hexagonal InNi3, +1.5% (11-20) biaxial strain by PBEsol => softest optical mode frequency at q = 0 (negative if unstable) 86.21 cm-1
LiVTe2 (P63/mmc), on the lattice of LiNbTe2 by r2SCAN => softest optical mode frequency at q = 0 (negative if unstable) 31.69 cm-1
VK2I3F (Immm, no. 71) by HSE06 => softest optical mode frequency at q = 0 (negative if unstable) 34.45 cm-1
Cu2Al3 (P-3m1), -1% uniaxial strain along [11-20] by HSE06 => softest optical mode frequency at q = 0 (negative if unstable) 121.9 cm-1